r2SCAN+rVV10 gives triclinic C12H13NO4 [P-1] an a-axis hole effective mass of 1.4 m0 and a hole mass m_h at 18 degrees from [10−1] of 16 m0.

r2SCAN+rVV10 gives rhombohedral CsRb2Au3Sb2 [R-3m] a m_h* (ab plane) of 0.69 m0 and a hole effective mass along the c axis of 0.35 m0.

r2SCAN predicts that tetragonal Na6HfO5 [I4mm] has a m_h* (ab plane) of 3.2 m0 and a hole effective mass along the c axis of 9.4 m0.

r2SCAN gives Rb4GeSiO6 [Cm] a hole eff. mass (12° from a) of 34 m0.

r2SCAN predicts that tetragonal Ba2GdO3Br [P4/nmm] has a m_h* (ab plane) of 1.4 m0 and a hole effective mass along the c axis of 44 m0.

r2SCAN predicts that tetragonal Cs2PdF4 [P4/mmm] has a hole effective mass along the c axis of 0.89 m0.

r2SCAN predicts that Sr4MnN4 [Pnma] has a hole effective mass along the c axis of 17 m0 and a hole mass along the b-axis of 22 m0.

r2SCAN+rVV10 predicts that monoclinic C8H15Cl3N2O4 [P2_1] has an a-axis hole effective mass of 5.5 m0 and a hole mass along the b-axis of 17 m0.

r2SCAN+U predicts that monoclinic Sr3Co2IrO9 [C2] has an a-axis hole effective mass of 2.5 m0 and a hole mass along the b-axis of 6.5 m0.

r2SCAN gives monoclinic Fr2AmO2F4 [C2/m] a hole mass along the b-axis of 16 m0 and an effective mass of holes at 5° to the c-axis of 47 m0.

r2SCAN+rVV10 gives orthorhombic C12H12N2O2S2Zn [Fdd2] a hole effective mass along the c axis of 3.2 m0 and an a-axis hole effective mass of 5.9 m0.

r2SCAN+U+rVV10 gives monoclinic CsZnTiCl6 [C2] a hole mass along the b-axis of 41 m0.

r2SCAN+U predicts that rhombohedral PbMo(BO3)2 [R-3] has a m_h* (ab plane) of 1.4 m0 and a hole effective mass along the c axis of 5.9 m0.

r2SCAN+rVV10 predicts that triclinic C16H15FN4O [P-1] has an effective hole mass m_h parallel to [01−1] of 1.1 m0 and a hole eff. mass (2° from a) of 15 m0.

r2SCAN+U+rVV10 predicts that TlPbMnBr5 [C2/c] has an effective mass of holes at 5° to the c-axis of 1.3 m0, a hole mass along the b-axis of 6.2 m0 and a hole eff. mass (5° from bc-plane normal) of 9.9 m0.

r2SCAN+U gives Rb2MgNiF6 [P4/mmm] a m_h* (ab plane) of 42 m0 and a hole effective mass along the c axis of 8.5 m0.